Within r2SCAN, Sr5Ti2N6 in P-1 is found to have an electron m* at 16° relative to [1$\bar{1}$$\bar{1}$] of 0.53 m₀, an electron m* at 3° relative to [1$\bar{1}$1] of 0.66 m₀ and a m$_e$* (29° from a*) of 0.80 m₀. Sr2TeAt2 in P-3m1 was studied in r²SCAN+rVV10, where its in-plane (ab) electron effective mass equals 0.43 m₀ and its electron mass parallel to the c-axis equals 0.81 m₀. Within r2SCAN, Y$_2$HgOsO$_8$ in Cmmm is found to have an electron effective mass along b of 0.88 m₀, a conduction-band effective mass along a of 1.2 m₀ and an electron mass parallel to the c-axis of 3.1 m₀. NaMgSnCl$_6$ in P$\bar{3}$1c was studied in r²SCAN+rVV10, where its in-plane (ab) electron effective mass equals 1.3 m₀ and its electron mass parallel to the c-axis equals 2.7 m₀. NaTi2N3 in Cmcm was studied in r2SCAN, where its electron effective mass along b equals 0.087 m₀, its electron mass parallel to the c-axis equals 0.32 m₀ and its conduction-band effective mass along a equals 7.5 m₀. Rb$_3$NdDy$_2$S$_6$ in C2/m was studied in r²SCAN+rVV10, where its electron effective mass along b equals 0.50 m₀, its conduction-band effective mass along a equals 0.50 m₀ and its out-of-plane (⊥ ab) electron effective mass m* equals 0.69 m₀. Within r²SCAN+rVV10, Na$_4$HgAs$_2$ in R$\bar{3}$m is found to have an in-plane (ab) electron effective mass of 0.31 m₀ and an electron mass parallel to the c-axis of 0.15 m₀. C$_{20}$H$_{22}$N$_2$NiO$_{10}$S$_2$ in P$\bar{1}$ was studied in r²SCAN+rVV10, where its electron m* at 5° relative to [011] equals 1.9 m₀ and its m$_e$* (19° from a*) equals 9.2 m₀. InCuRbF6 in Imma was studied in r2SCAN, where its conduction-band effective mass along a equals 3.6 m₀, its electron effective mass along b equals 18 m₀ and its electron mass parallel to the c-axis equals 19 m₀. Within r²SCAN+rVV10, CeSeCl in P2$_1$/c is found to have an electron m* at 12° relative to [10$\bar{1}$] of 17 m₀ and an electron m* at 14° relative to [101] of 32 m₀. K$_3$O(NO$_2$) in I4cm was studied in r2SCAN, where its in-plane (ab) electron effective mass equals 14 m₀ and its electron mass parallel to the c-axis equals 22 m₀. Within r²SCAN+U, GaCrF$_4$ in C2/c is found to have an electron mass parallel to the c-axis of 1.3 m₀ and an electron effective mass along b of 1.4 m₀. HgAs in R-3m was studied in r²SCAN+rVV10, where its in-plane (ab) electron effective mass equals 0.14 m₀ and its electron mass parallel to the c-axis equals 0.24 m₀. Within r²SCAN+rVV10, Cu$_2$Ga$_2$Se$_7$Cl$_8$ in C2/c is found to have an electron effective mass in a direction tilted 2 degrees from the a axis of 1.5 m₀, an electron effective mass at 2° from c* of 9.8 m₀ and an electron effective mass along b of 12 m₀. Tl$_5$AtCl$_4$ in C2/m was studied in r²SCAN+rVV10, where its electron m* at 8° relative to [101] equals 0.31 m₀, its electron effective mass along b equals 0.34 m₀ and its electron m* at 9° relative to [10$\bar{1}$] equals 0.35 m₀. Within r²SCAN+rVV10, K$_2$ZnPo$_2$ in Ibam is found to have an electron mass parallel to the c-axis of 0.16 m₀, an electron effective mass along b of 0.18 m₀ and a conduction-band effective mass along a of 0.18 m₀. Within r²SCAN+rVV10, K$_6$OI$_2$Cl$_2$ in C2/m is found to have an electron effective mass along b of 0.46 m₀, an electron effective mass in a direction tilted 4 degrees from the a axis of 0.53 m₀ and an electron effective mass at 4° from c* of 0.61 m₀. UCs3Se4 in P2/c was studied in r²SCAN+rVV10, where its electron mass parallel to the c-axis equals 21 m₀. Within r2SCAN, AgCd(SO$_4$)$_2$ in C2/m is found to have a conduction-band effective mass along the bc-plane normal of 2.8 m₀, an electron effective mass along b of 3.4 m₀ and an electron mass parallel to the c-axis of 27 m₀. Within r²SCAN+rVV10, hexagonal caesium cadmium chloride in P6$_3$/mmc is found to have an in-plane (ab) electron effective mass of 0.32 m₀ and an electron mass parallel to the c-axis of 1.2 m₀. RbBeP in C2/m was studied in r²SCAN+rVV10, where its electron effective mass along b equals 0.44 m₀, its electron m* at 10° relative to [101] equals 0.91 m₀ and its effective mass of electrons at an angle of 22° to the crystallographic c axis equals 5.1 m₀. Within r²SCAN+rVV10, ordered Mg$_{0.2}$Cd$_{0.8}$S in I$\bar{4}$ is found to have an in-plane (ab) electron effective mass of 0.20 m₀ and an electron mass parallel to the c-axis of 0.20 m₀. HoAgS$_2$ in P4$_1$2$_1$2 was studied in r2SCAN, where its in-plane (ab) electron effective mass equals 0.62 m₀ and its electron mass parallel to the c-axis equals 0.59 m₀. Within r2SCAN, Bi$_3$BO$_6$ in Pnma is found to have a conduction-band effective mass along a of 0.75 m₀, an electron mass parallel to the c-axis of 1.1 m₀ and an electron effective mass along b of 2.1 m₀.